Computed values

Compound; Symmetry; Method; Work of adhesion to sapphire(0001) by r2SCAN+rVV10 [J/m²]; Wetting ratio with sapphire(0001) by r2SCAN+rVV10
CHf₂N; No. 123; r²SCAN+rVV10; 1.51; 0.36